* γ-dimagnesium silicate, (110) plane strained biaxially by +2%: SCAN+rVV10 E_strained − E_unstrained 9.396 meV/atom, average in-plane stress (σxx + σyy)/2 (tensile > 0) 8.215 GPa